Computed values

triclinic Br3Sb4 in P-1 was studied in r2SCAN+D4, where its ρ_calc equals 4.73 g/cm³.

SrAs2S4 in P1 was studied in DFT (r2SCAN), where its ρ_calc equals 3.17 g/cm³, its formation energy with respect to competing phases equals 48 meV atom⁻¹ and its cohesive energy per atom equals 3.55 eV/atom.

hexagonal Be2Ni3Y in P6/mmm was studied in r2SCAN+rVV10, where its ρ_calc equals 6.40 g/cm³, its formation energy with respect to competing phases equals 129 meV atom⁻¹, its cohesive energy per atom equals 4.79 eV/atom and its density of states at the Fermi level equals 0.54 per eV per atom.

Within r2SCAN+rVV10, tetragonal FeNNa in P4/nmm is found to have a ρ_calc of 3.24 g/cm³, a formation energy with respect to competing phases of 173 meV atom⁻¹, a cohesive energy per atom of 3.67 eV/atom and a density of states at the Fermi level of 0.45 per eV per atom.